First-principles data

Cd(BF4)I in C2/m was studied in r2SCAN+rVV10, where its electron effective mass parallel to the layers equals 0.61 m_e, its electron DOS mass mde equals 0.59 m_e, its 300 K effective density of conduction-band states NC equals 1.1e+19 per cm³, its splitting between the lowest and second-lowest conduction bands equals 0.81 eV, its hole effective mass equals 3.5 m_e and its hole effective mass parallel to the layers equals 2.9 m_e.
AgAuI2Cl2 in C2/c was studied in r2SCAN+rVV10, where its electron effective mass parallel to the layers equals 1.7 m_e, its electron DOS mass mde equals 1.9 m_e, its 300 K effective density of conduction-band states NC equals 6.4e+19 per cm³, its splitting between the lowest and second-lowest conduction bands equals 0.16 eV, its hole effective mass equals 2.2 m_e and its hole effective mass parallel to the layers equals 2.2 m_e.
GdSeBr in Pmmn was studied in r2SCAN+rVV10, where its electron effective mass parallel to the layers equals 4.0 m_e, its electron DOS mass mde equals 8.6 m_e, its 300 K effective density of conduction-band states NC equals 6.3e+20 per cm³, its energy separation to the next conduction band of the same spin equals 0.00 eV, its hole effective mass equals 0.63 m_e and its hole effective mass parallel to the layers equals 0.42 m_e.
Within r2SCAN+rVV10, CuAu2F8 in P-1 is found to have an electron effective mass parallel to the layers of 2.6 m_e, an electron DOS mass mde of 3.6 m_e, a 300 K effective density of conduction-band states NC of 1.7e+20 per cm³, an energy separation to the next conduction band of the same spin of 0.62 eV, an opposite-spin CB edge relative to the overall CB minimum of 0.62 eV and a hole effective mass of 4.7 m_e.
SbH (antimony monohydride) in C2/m was studied in r2SCAN+rVV10, where its electron effective mass parallel to the layers equals 0.24 m_e, its electron DOS mass mde equals 1.2 m_e, its 300 K effective density of conduction-band states NC equals 3.4e+19 per cm³, its splitting between the lowest and second-lowest conduction bands equals 1.49 eV, its hole effective mass equals 0.39 m_e and its hole effective mass parallel to the layers equals 0.26 m_e.